crystal	symmetry	system	method	result
HfAuGa	P-62m	-	LDA (VWN)	density of states N(E) averaged over approximately E_F ± 0.2 eV 0.606 states/eV per atom
MgZnMo2P4	P-3m1	-	DFT-PBEsol	density of states N(E) averaged over approximately E_F ± 0.2 eV 0.240 states/eV per atom
Ru2CuAl3	Cmmm	P = 2.5 GPa	DFT-PBEsol	density of states N(E) averaged over approximately E_F ± 0.2 eV 0.312 states/eV per atom
Ni2AuIn2	P3m1	-	DFT (LDA)	density of states N(E) averaged over approximately E_F ± 0.2 eV 0.498 states/eV per atom
Y2InN	R-3m	-	hybrid DFT (HSE06)	density of states N(E) averaged over approximately E_F ± 0.2 eV 0.417 states/eV per atom; mean Fermi velocity ⟨v_F⟩ 5.911 10⁵ m/s
CoRuNi4Zn2C2	I4/mmm	-	DFT (r2SCAN)	density of states N(E) averaged over approximately E_F ± 0.2 eV 0.509 states/eV per atom; G_VRH 96.90 GPa; Hill-averaged Young's modulus 254.5 GPa; C11 319.1 GPa; C12 205.7 GPa; C13 129.5 GPa
BaHgAsH	P4/nmm	-1.5% biaxial strain in the (001) plane	optB88-vdW	density of states N(E) averaged over approximately E_F ± 0.2 eV 0.108 states/eV per atom; E(ε) − E(0) 1.258 meV per atom; average in-plane stress (σ_xx + σ_yy)/2 (tensile > 0) -0.745 GPa
Hf3Ge2	P4/mbm	P = 10 GPa	MS-PBEl	density of states N(E) averaged over approximately E_F ± 0.2 eV 0.659 states/eV per atom